{"compound": "Sc2Ir3Al9", "space_group": "No. 15", "method": "DFT-r2SCAN", "density of states at the Fermi energy including spin-orbit interaction [per eV per atom]": 0.33, "atomisation energy per atom including spin-orbit effects [eV per atom]": 5.14}
{"compound": "W6Mo5Fe", "space_group": "P-1", "method": "DFT-r2SCAN", "density of states at the Fermi energy including spin-orbit interaction [per eV per atom]": 0.41}
{"compound": "uranium rhodium germanide", "space_group": "No. 62", "method": "DFT-r2SCAN", "density of states at the Fermi energy including spin-orbit interaction [per eV per atom]": 0.81}
{"compound": "PtBi2Se", "space_group": "No. 166", "method": "r2SCAN+rVV10", "density of states at the Fermi energy including spin-orbit interaction [per eV per atom]": 0.44}
{"compound": "ordered LaTe0.5Se0.125S0.375", "space_group": "No. 166", "method": "r2SCAN+rVV10", "density of states at the Fermi energy including spin-orbit interaction [per eV per atom]": 0.32}
{"compound": "YNiBi2", "space_group": "No. 129", "method": "DFT-r2SCAN", "density of states at the Fermi energy including spin-orbit interaction [per eV per atom]": 0.55}
{"compound": "NbRu2Ir", "space_group": "No. 123", "method": "DFT-r2SCAN", "density of states at the Fermi energy including spin-orbit interaction [per eV per atom]": 0.91, "atomisation energy per atom including spin-orbit effects [eV per atom]": 6.60}
{"compound": "Mg3IrCu2", "space_group": "No. 164", "method": "DFT-r2SCAN", "density of states at the Fermi energy including spin-orbit interaction [per eV per atom]": 0.29, "atomisation energy per atom including spin-orbit effects [eV per atom]": 3.40}
{"compound": "ScHfZn3", "space_group": "No. 63", "method": "DFT-r2SCAN", "density of states at the Fermi energy including spin-orbit interaction [per eV per atom]": 0.75, "atomisation energy per atom including spin-orbit effects [eV per atom]": 3.22}
{"compound": "Ni5Pt3", "space_group": "No. 65", "method": "DFT-r2SCAN", "density of states at the Fermi energy including spin-orbit interaction [per eV per atom]": 1.26, "atomisation energy per atom including spin-orbit effects [eV per atom]": 4.87}
{"compound": "Sr2Pt8As", "space_group": "No. 38", "method": "DFT-r2SCAN", "density of states at the Fermi energy including spin-orbit interaction [per eV per atom]": 0.49}
{"compound": "La2MnPt3Si4", "space_group": "No. 115", "method": "DFT-r2SCAN", "density of states at the Fermi energy including spin-orbit interaction [per eV per atom]": 0.38, "atomisation energy per atom including spin-orbit effects [eV per atom]": 5.58}